First-principles data

Task: estimate the r²SCAN result for SrLaAu4 (Immm, No. 71).
Answer: EFG Vzz (Sr) -2.21 ×10²¹ V/m², asymmetry parameter of the electric field gradient at Sr 0.76, Sr NQCC (absolute value) 16.3 MHz, highest pure quadrupole resonance frequency of strontium 2.59 MHz and EFG Vzz (La) -5.53 ×10²¹ V/m²

Task: estimate the r²SCAN+rVV10 result for chalcopyrite In0.5Ga0.5As.
Answer: EFG Vzz (In) 1.71 ×10²¹ V/m², asymmetry parameter of the electric field gradient at In 0.00, In NQCC (absolute value) 31.8 MHz, highest pure quadrupole resonance frequency of indium 5.31 MHz, EFG Vzz (Ga) -0.56 ×10²¹ V/m² and asymmetry parameter of the electric field gradient at Ga 0.00

Task: estimate the r²SCAN result for Tl2TaF7 (C2/c, No. 15).
Answer: EFG Vzz (Tl) -5.64 ×10²¹ V/m², asymmetry parameter of the electric field gradient at Tl 0.94, EFG Vzz (Ta) -18.7 ×10²¹ V/m², asymmetry parameter of the electric field gradient at Ta 0.63, Ta NQCC (absolute value) 1430 MHz and highest pure quadrupole resonance frequency of tantalum 294 MHz

Q: What does r²SCAN+rVV10 give for Rb2AuI8 (C2/m, No. 12)?
A: The EFG Vzz (Rb) is -1.13 ×10²¹ V/m², the asymmetry parameter of the electric field gradient at Rb is 0.06, the Rb NQCC (absolute value) is 3.66 MHz and the highest pure quadrupole resonance frequency of rubidium is 1.83 MHz.

Task: estimate the r²SCAN result for CaCr2Al9 (P6/mmm).
Answer: EFG Vzz (Ca) 3.50 ×10²¹ V/m², asymmetry parameter of the electric field gradient at Ca 0.00, Ca NQCC (absolute value) 3.45 MHz, highest pure quadrupole resonance frequency of calcium 0.740 MHz, EFG Vzz (Cr) 1.19 ×10²¹ V/m² and asymmetry parameter of the electric field gradient at Cr 0.00

Q: What does r²SCAN give for FePd2Pt (P4/mmm, No. 123)?
A: The EFG Vzz (Fe) is 2.13 ×10²¹ V/m², the asymmetry parameter of the electric field gradient at Fe is 0.00, the EFG Vzz (Pd) is -2.82 ×10²¹ V/m², the Pd NQCC (absolute value) is 45.0 MHz and the highest pure quadrupole resonance frequency of palladium is 13.3 MHz.

Q: What does r²SCAN+rVV10 give for LaSBr (P21/c)?
A: The EFG Vzz (La) is -5.76 ×10²¹ V/m², the asymmetry parameter of the electric field gradient at La is 0.88, the La NQCC (absolute value) is 28.7 MHz, the highest pure quadrupole resonance frequency of lanthanum is 5.64 MHz, the EFG Vzz (S) is -0.99 ×10²¹ V/m² and the asymmetry parameter of the electric field gradient at S is 0.66.

Q: What does r²SCAN give for Y2Sc4C3S3 (C2/c, No. 15)?
A: The EFG Vzz (Y) is -1.59 ×10²¹ V/m² and the asymmetry parameter of the electric field gradient at Y is 0.49.

Task: estimate the r²SCAN result for Sc3CSe2 (Immm).
Answer: EFG Vzz (C) 1.82 ×10²¹ V/m², asymmetry parameter of the electric field gradient at C 0.05, EFG Vzz (Se) 5.10 ×10²¹ V/m² and asymmetry parameter of the electric field gradient at Se 0.00

Q: What does r²SCAN+rVV10 give for CaScBi (I4/mmm)?
A: The EFG Vzz (Ca) is -1.29 ×10²¹ V/m², the asymmetry parameter of the electric field gradient at Ca is 0.00, the Ca NQCC (absolute value) is 1.27 MHz, the highest pure quadrupole resonance frequency of calcium is 0.273 MHz, the EFG Vzz (Sc) is -3.75 ×10²¹ V/m² and the asymmetry parameter of the electric field gradient at Sc is 0.60.

Q: What does r²SCAN give for Sc2Ru3Si5 (Ibam)?
A: The EFG Vzz (Sc) is 2.41 ×10²¹ V/m², the asymmetry parameter of the electric field gradient at Sc is 0.01, the Sc NQCC (absolute value) is 12.8 MHz and the highest pure quadrupole resonance frequency of scandium is 2.74 MHz.

Task: estimate the r²SCAN result for ScTaCoRu (P4mm, No. 99).
Answer: EFG Vzz (Sc) -0.76 ×10²¹ V/m², asymmetry parameter of the electric field gradient at Sc 0.00, Sc NQCC (absolute value) 4.05 MHz, highest pure quadrupole resonance frequency of scandium 0.868 MHz, EFG Vzz (Ta) 4.95 ×10²¹ V/m² and asymmetry parameter of the electric field gradient at Ta 0.00

Q: What does r²SCAN give for La3Fe2Ge7 (Cmmm, No. 65)?
A: The EFG Vzz (Fe) is 3.50 ×10²¹ V/m² and the asymmetry parameter of the electric field gradient at Fe is 0.82.

Q: What does r²SCAN give for Sc4Pd3Zn2 (C2/m, No. 12)?
A: The EFG Vzz (Zn) is 2.98 ×10²¹ V/m², the asymmetry parameter of the electric field gradient at Zn is 0.52, the Zn NQCC (absolute value) is 8.79 MHz and the highest pure quadrupole resonance frequency of zinc is 2.51 MHz.

Task: estimate the r²SCAN result for Mg2Rh3Zn (Cmmm, No. 65).
Answer: EFG Vzz (Mg) 0.07 ×10²¹ V/m², asymmetry parameter of the electric field gradient at Mg 0.91, Mg NQCC (absolute value) 0.323 MHz, highest pure quadrupole resonance frequency of magnesium 0.087 MHz, EFG Vzz (Zn) 0.43 ×10²¹ V/m² and asymmetry parameter of the electric field gradient at Zn 0.99

Task: estimate the r²SCAN result for Ti5MnGa2 (I4/mmm, No. 139).
Answer: EFG Vzz (Mn) 5.09 ×10²¹ V/m², asymmetry parameter of the electric field gradient at Mn 0.00, Mn NQCC (absolute value) 40.6 MHz, highest pure quadrupole resonance frequency of manganese 12.2 MHz, EFG Vzz (Ga) -2.89 ×10²¹ V/m² and asymmetry parameter of the electric field gradient at Ga 0.00

Q: What does r²SCAN+rVV10 give for BaCuPuTe3 (Cmcm)?
A: The EFG Vzz (Ba) is -2.67 ×10²¹ V/m², the asymmetry parameter of the electric field gradient at Ba is 0.67, the Ba NQCC (absolute value) is 15.2 MHz, the highest pure quadrupole resonance frequency of barium is 8.17 MHz, the EFG Vzz (Cu) is -0.91 ×10²¹ V/m² and the asymmetry parameter of the electric field gradient at Cu is 0.58.

Q: What does r²SCAN give for Ti4TaRh3 (P4/mmm, No. 123)?
A: The EFG Vzz (Ta) is 28.2 ×10²¹ V/m², the asymmetry parameter of the electric field gradient at Ta is 0.00, the Ta NQCC (absolute value) is 2160 MHz and the highest pure quadrupole resonance frequency of tantalum is 463 MHz.

Q: What does r²SCAN give for Ti2FeIrSb2 (R3m)?
A: The EFG Vzz (Fe) is -0.36 ×10²¹ V/m² and the asymmetry parameter of the electric field gradient at Fe is 0.00.

Task: estimate the r²SCAN result for VMoB2 (Amm2, No. 38).
Answer: EFG Vzz (V) 0.38 ×10²¹ V/m², asymmetry parameter of the electric field gradient at V 0.55, V NQCC (absolute value) 0.475 MHz, highest pure quadrupole resonance frequency of vanadium 0.098 MHz, EFG Vzz (Mo) -2.61 ×10²¹ V/m² and asymmetry parameter of the electric field gradient at Mo 0.84

Q: What does r²SCAN+U+rVV10 give for BaAgCu2Cl6 (P-1, No. 2)?
A: The EFG Vzz (Cu) is 4.33 ×10²¹ V/m², the asymmetry parameter of the electric field gradient at Cu is 0.50, the Cu NQCC (absolute value) is 23.0 MHz and the highest pure quadrupole resonance frequency of copper is 12.0 MHz.

Task: estimate the r²SCAN result for La3AgZn3 (Imm2, No. 44).
Answer: EFG Vzz (Ag) 15.5 ×10²¹ V/m² and asymmetry parameter of the electric field gradient at Ag 0.30

Task: estimate the r²SCAN result for Na2ReH9 (Pnma, No. 62).
Answer: EFG Vzz (Re) 2.35 ×10²¹ V/m², asymmetry parameter of the electric field gradient at Re 0.78, Re NQCC (absolute value) 110 MHz and highest pure quadrupole resonance frequency of rhenium 30.2 MHz

Q: What does r²SCAN give for Y16Mg3Ir4Al (R3m, No. 160)?
A: The EFG Vzz (Mg) is -0.26 ×10²¹ V/m², the asymmetry parameter of the electric field gradient at Mg is 0.90, the Mg NQCC (absolute value) is 1.23 MHz, the highest pure quadrupole resonance frequency of magnesium is 0.332 MHz, the EFG Vzz (Al) is 0.23 ×10²¹ V/m² and the asymmetry parameter of the electric field gradient at Al is 0.00.

Q: What does r²SCAN give for SrAu2Ga (R-3m, No. 166)?
A: The EFG Vzz (Sr) is -4.65 ×10²¹ V/m², the asymmetry parameter of the electric field gradient at Sr is 0.00, the Sr NQCC (absolute value) is 34.3 MHz, the highest pure quadrupole resonance frequency of strontium is 5.71 MHz, the EFG Vzz (Ga) is 8.00 ×10²¹ V/m² and the asymmetry parameter of the electric field gradient at Ga is 0.00.

Q: What does r²SCAN+rVV10 give for Rb3Y3SnSe8 (R-3m)?
A: The EFG Vzz (Sn) is -1.51 ×10²¹ V/m² and the asymmetry parameter of the electric field gradient at Sn is 0.00.

Task: estimate the r²SCAN result for LaYRh2 (P4/mmm).
Answer: EFG Vzz (La) -8.99 ×10²¹ V/m², asymmetry parameter of the electric field gradient at La 0.00, La NQCC (absolute value) 44.8 MHz, highest pure quadrupole resonance frequency of lanthanum 9.60 MHz, EFG Vzz (Y) 1.01 ×10²¹ V/m² and asymmetry parameter of the electric field gradient at Y 0.00

Task: estimate the r²SCAN result for FrRbTeF6 (P3).
Answer: EFG Vzz (Te) -21.8 ×10²¹ V/m² and asymmetry parameter of the electric field gradient at Te 0.00

Q: What does r²SCAN give for Ba2PdGaAl6 (R-3m, No. 166)?
A: The EFG Vzz (Al) is -2.77 ×10²¹ V/m², the asymmetry parameter of the electric field gradient at Al is 0.11, the Al NQCC (absolute value) is 9.83 MHz and the highest pure quadrupole resonance frequency of aluminum is 2.94 MHz.

Q: What does r²SCAN+rVV10 give for C10H4AgN2S8 (Pnnm, No. 58)?
A: The EFG Vzz (Ag) is -34.8 ×10²¹ V/m², the asymmetry parameter of the electric field gradient at Ag is 0.22, the EFG Vzz (N) is -8.71 ×10²¹ V/m², the asymmetry parameter of the electric field gradient at N is 0.07, the N NQCC (absolute value) is 4.31 MHz and the highest pure quadrupole resonance frequency of nitrogen is 3.30 MHz.

Q: What does r²SCAN+rVV10 give for Ba6Sb2PSe (P21/c, No. 14)?
A: The EFG Vzz (Se) is -3.45 ×10²¹ V/m² and the asymmetry parameter of the electric field gradient at Se is 0.91.

Task: estimate the r²SCAN result for In2Ti3S6 (P-1, No. 2).
Answer: EFG Vzz (In) -6.36 ×10²¹ V/m², asymmetry parameter of the electric field gradient at In 0.45, In NQCC (absolute value) 119 MHz and highest pure quadrupole resonance frequency of indium 19.5 MHz